DFT results

crystal  space group  system  method  result
AlFe₃  Pm3̄n  -  r²SCAN  lightness in the CIE L*a*b* color space 83; a* (CIELAB colour) -3; CIE b* 5; chroma (C*_ab) 5
LaN₆Th₅  C2/m  -  r²SCAN  formation energy from the elements -1.72 eV atom⁻¹
In₃S₈TiY₃  R3̄m  electrons in the conduction band  HSE06 + SOC  Seebeck coefficient S at room temperature and doping concentration 1e+18 cm⁻³ -414 uV/K; Seebeck coefficient S at room temperature and doping concentration 1e+19 cm⁻³ -229 uV/K; Seebeck coefficient S at room temperature and doping concentration 1e+20 cm⁻³ -93 uV/K; Seebeck coefficient S at room temperature and doping concentration 1e+21 cm⁻³ -45 uV/K
N₆Ru₂Sr₅  C2/c  -  r²SCAN  ρλ along the worst axis 93.3 ×10⁻¹⁶ Ω m²
InₓGa₁₋ₓP (x = 0.75)/GaAs₁₋ₓPₓ (x = 0.125) heterojunction, pseudomorphic on GaAs(001)  -  -  HSE06 + SOC  conduction band lineup (GaAs₀.₈₇₅P₀.₁₂₅ measured from In₀.₇₅Ga₀.₂₅P) 0.119 eV; valence band lineup (In₀.₇₅Ga₀.₂₅P measured from GaAs₀.₈₇₅P₀.₁₂₅) -0.333 eV; calculated E_g(In₀.₇₅Ga₀.₂₅P) 1.615 eV; calculated E_g(GaAs₀.₈₇₅P₀.₁₂₅) 1.401 eV
Br₆KRbZr  P3̄1c  -  r2SCAN+rVV10  ΔE(VB1–VB2) 0.00 eV
CeH₈KN₄  C2/c  -  r²SCAN  distance between the nearest nitrogen and hydrogen atoms 1.02 angstrom; distance between the nearest cerium and nitrogen atoms 2.47 angstrom; distance between the nearest potassium and nitrogen atoms 2.89 angstrom
CoIrTa  P6₃/mmc  -  r²SCAN  tantalum 5d occupation number per atom 4.0; occupied Ta 5d band centre relative to E_F -3.67 eV; cobalt 3d occupation number per atom 7.8; occupied Co 3d band centre relative to E_F -2.47 eV; iridium 5d occupation number per atom 7.9; occupied Ir 5d band centre relative to E_F -3.98 eV